Simulation summary

With r²SCAN, we obtain for TiSnSb (Fddd) a ratio of the second-largest to the largest principal plasma energy of 1, a flat-surface solar absorptance of 43 %, a visible light transmittance of a film 10 nm thick of 19 %, a negative of the ratio of the real to the imaginary part of the permittivity at 633 nm of 0.00, a reflectivity at 633 nm of 53 % and a difference in %R between polarizations (λ = 633 nm) of 9 points.

Calculations on FrK₂NbO₄ (I-42m, no. 121) with rVV10 (remark: doubtful: it includes the strain energy of another functional's geometry) yield an enthalpy of formation of -2.29 eV/atom.

Calculations on Ba2OTe (P4/nmm) with HSE yield an electronic dielectric constant of 4.76, a n of 2.18, a birefringence of 0.073, a below-bandgap Fresnel reflectance of 0.138 and an electronic polarizability of 16.8 Å³ per formula unit.

Calculations on TaVMoRu (P4mm, no. 99) (ε_biax = +0.5% in the (100) plane) with GGA-PBEsol (remark: without LO-TO splitting) yield a highest phonon wavenumber at q = 0 (without LO–TO splitting) of 302 cm-1.

Calculations on Li₃NiCoMnO₆ (C2, no. 5) with PBE+D3 yield a theoretical direct band gap of 0.92 eV.

With r²SCAN, we obtain for CuIn₃Sb₂S₂ (P-4m2, no. 115) a crystallographic density Dx of 5.368 g/cc, a mean nearest-neighbour distance of 2.587 Å, a lattice parameter a of 4.380 Å, a c lattice constant of 11.54 Å and an average nearest-neighbor distance at the 4-coordinate Sb site of 2.785 Å.

Calculations on SrMgIn₃ (I-4m2, no. 119) with r²SCAN yield a per-axis rms displacement of Sr atoms from equilibrium at 298 K of 0.125 Å, a per-axis rms displacement of Mg atoms from equilibrium at 298 K of 0.126 Å and a per-axis rms displacement of In atoms from equilibrium at 298 K of 0.116 Å.

Calculations on GaN covered by Ge₀.₉Ta₀.₁O₁.₇₆N₀.₂ with r²SCAN with hybrid band edges (remark: a learned potential made the glass) yield a valence band offset (barrier for holes) of 1.484 eV.

Calculations on ScZr₂In (P4/mmm, no. 123) with r²SCAN yield a bulk modulus of 85 GPa.

Calculations on Y₂ScGa₂ (P4/mbm, no. 127) with r²SCAN yield a theoretical Eg of 0.00 eV.

With r²SCAN, we obtain for ordered CuIn₀.₅Al₀.₅S₂ (I-42m, no. 121) a per-axis rms displacement of Cu atoms from equilibrium at 298 K of 0.126 Å, a per-axis rms displacement of In atoms from equilibrium at 298 K of 0.100 Å, a per-axis rms displacement of Al atoms from equilibrium at 298 K of 0.090 Å and a per-axis rms displacement of S atoms from equilibrium at 298 K of 0.094 Å.

Calculations on a dilute Si solute in YbAuIn (P-62m) with r²SCAN (remark: it replaces Au; with a chemical potential of -1.16 eV for the replaced atom) yield a solution enthalpy referenced to the pure solute element of -0.46 eV.

With r²SCAN, we obtain for Y₃Mg₂Au₃ (P6₃/mcm, no. 193) an interband ε2 at 0.5 eV of 80, an interband ε2 at 0.75 eV of 38, an interband ε2 at 1 eV of 25, an interband ε2 at 1.25 eV of 27, an interband ε2 at 1.5 eV of 30 and an interband ε2 at 2 eV of 16.

With r²SCAN, we obtain for Fe₂MnSi(100) surface (Fm-3m, no. 225) a surface energy γ of 2.23 J m⁻².

With r²SCAN, we obtain for MgNb₂Ni₉ (P4/mmm, no. 123) a mean atomic volume of 11.9 Å3/atom.

Calculations on Sn2GeSe4 (C2/m) with GGA-PBEsol yield a mean atomic volume of 25.3 Å3/atom.